| crystal | space group | system | functional | remark | (S²σ/τ)_max at T = 300 K [×10¹⁰ W/(m K² s)] |
|---|---|---|---|---|---|
| Mo₄Y₂O₁₅ | P2₁/c, no. 14 | free holes | HSE06 + SOC | The holes are so heavy that they may hop rather than move in bands, which the calculation assumes | 4.7 |